Computed values

PBEsol gives Ti₂CrFe₄Be [P4/mmm, #123] a magnetization M of 0.00 μ_B/atom.
r2SCAN gives Li4Ba3As4 [Immm] a magnetization M of 0.00 μ_B/atom.